Calculated properties

When intermetallic Mg<sub>8</sub>RuGa<sub>2</sub> [#12] is calculated with r2SCAN, the electronic DOS at the Fermi energy is 0.39 per eV per atom.
We ran r2SCAN+U and HSE06 on the calcium cobalt oxide Ca<sub>2</sub>Co<sub>3</sub>O<sub>8</sub> [#2] and found that its centre of the most intense infrared absorption band is 527 cm^-1, its IR intensity of the most intense mode is 2370 km/mol, its summed IR intensity ΣI_IR is 9580 km/mol and its highest polar LO phonon frequency is 745 cm^-1.
When Mg replacing Cu in ZnCu<sub>2</sub>SiTeS<sub>3</sub> [#8] (in the growth that favours it most) is calculated with r2SCAN with HSE06 band edges (remark: further charges may be stable), the E<sub>form</sub> at the VBM (q = +1) is 0.30 eV and the E<sub>form</sub> at the VBM (q = -1) is 3.71 eV.
We ran rev-vdW-DF2 on Mo2TeSe3 [P3m1] and found that its crystal density is 7.12 g/cm3 and its E<sub>compound</sub> − E<sub>competing</sub> phases is 19 meV per atom.
When a (10-11)-oriented surface of D019 Ir<sub>3</sub>W [#194] (outermost layer 2 Ir, subsurface WIr) is calculated with r2SCAN, the half the trace of the surface stress tensor (tensile positive) is 4.7 N/m.
We ran r2SCAN on SmBi2O4Br [P4/mmm] (at 300 K) and found that its median phonon group velocity (heat-carrying modes, κ<sub>max</sub> direction) is 1.9 km s⁻¹ and its median phonon scattering time for heat-carrying modes in the direction of best heat conduction is 19 ps.
When intermetallic LaYbZn<sub>2</sub> [#225] is calculated with r2SCAN, the d<sub>NN</sub>(La–Zn) is 3.18 Å and the d<sub>NN</sub>(Yb–Zn) is 3.18 Å.
When NaBaAs [P-62m] is calculated with r2SCAN+rVV10 shifted to the HSE06 gap, the long-wavelength limit of the optical refractive index n<sub>∞</sub> is 2.80, the clamped-ion dielectric permittivity ε(∞) is 7.84, the refractive index n (λ = 589 nm) is 3.44, the long-wavelength refractive-index anisotropy is 0.003, the Δn(589 nm) is 0.295 and the direct absorption onset at α = 1 μm⁻¹ is 1.62 eV.
We ran PBEsol on the nickel palladium silicide Ni<sub>2</sub>PdSi<sub>2</sub> [#127] and found that its DOS within ~0.2 eV of E<sub>F</sub> is 0.158 states/eV per atom, its isotropic shear modulus μ (Hill approximation) is 73.99 GPa, its E<sub>Hill</sub> is 198.3 GPa, its c<sub>11</sub> is 330.7 GPa, its c<sub>12</sub> is 149.6 GPa and its c<sub>13</sub> is 161.5 GPa.
When a neutral As monovacancy in iridium triarsenide [#204] (As-rich) is calculated with r2SCAN, the defect formation energy without geometry optimisation is 3.82 eV and the change in net magnetic moment is 1 Bohr magnetons.
When free carriers (electrons) in VBaO<sub>3</sub>Cl [#62] is calculated with HSE06 + spin-orbit coupling, the 300 K Seebeck coefficient when doped to 1e+18 carriers per cubic centimeter is -636 uV/K, the 300 K Seebeck coefficient when doped to 1e+19 carriers per cubic centimeter is -438 uV/K, the 300 K Seebeck coefficient when doped to 1e+20 carriers per cubic centimeter is -245 uV/K and the 300 K Seebeck coefficient when doped to 1e+21 carriers per cubic centimeter is -84 uV/K.
We ran HSE06 on the (10-1) surface of CuAuSe4 [P21/m] (ending in Se over 2 Se, from the bulk band edges) and found that its surface ionization potential is 5.49 eV.
We ran AM05 on Ni replacing Mn in intermetallic MnAu<sub>4</sub>Ag [#123] (1 in 4) (remark: not the ground state; doubtful: it includes the strain energy of another functional's geometry) and found that its substitution energy E<sub>sub</sub> is 0.27 eV.
We ran r2SCAN+U on BaVAs<sub>2</sub>O<sub>8</sub> [#12] and found that its E<sub>hull</sub> is 0.0 meV per atom and its crystal density is 4.47 g/cm3.
We ran HSE06 on CO2 [C2221] (remark: doubtful) and found that its hole effective mass (harmonic mean over directions) is 2.163 m0.
We ran HSE06 on intermetallic Ta<sub>2</sub>NiRuSn<sub>2</sub> [#122] and found that its calculated bandgap energy is 0.64 eV.